We ran DFT-PBEsol on WCs2O2S2 (space group C2/c, no. 15) (-0.75% biaxial strain in the (001) plane) and found that its calculated smallest direct gap is 2.848 eV.
When Al2In5As7 (space group R3m, no. 160) (on the lattice of In5Al2P7) is calculated with DFT (r2SCAN), the calculated smallest direct gap is 1.160 eV.
We ran hybrid DFT (HSE06) on 8H-SiC (space group P63mc) (-3% uniaxial strain along [1-100]) and found that its calculated smallest direct gap is 3.777 eV. As measured, unstrained SiC (cubic, F-43m) has a smallest direct gap of 6.0 eV (300 K).
We ran r2SCAN+rVV10 on Zn4Hg3CdSe8 (space group P3m1, no. 156) (on the lattice of CdHg3Zn4S8) and found that its calculated smallest direct gap is 0.394 eV.